First-principles data

| Compound | Space group | Theory | Result |
|---|---|---|---|
| tetragonal Cu2CoSnS4 (copper cobalt tin sulfide) | #121 | DFT (r2SCAN) | unit cell volume (16 atoms) 310.2 Å³ |
| LaPdGa2Si | Imm2 | optB86b-vdW | conventional cell volume 188.8 Å³; number of formula units Z 2 |
| Mg3Pd4As | C2/m | DFT (PBEsol) | conventional cell volume (16 atoms) 246.4 Å³ |
| rhombohedral Mo3S4 | #148 | DFT (r2SCAN) | conventional cell volume (hexagonal axes) 810.6 Å³; number of atoms in the cell 42 |
| c-boron nitride | - | DFT-LDA | volume of the conventional unit cell (8 atoms) 46.06 Å³ |
| hexagonal NbTaC2 | #187 | DFT (r2SCAN) | unit cell volume 52.41 Å³; number of formula units Z 1 |
| hexagonal WTaN2 | #174 | MS0 | cell volume V (Z = 3) 133.5 Å³; volume per atom 11.12 Å³ |
| CrAmCmHfO6 | F-43m | r²SCAN+U | unit cell volume (40 atoms) 504.0 Å³ |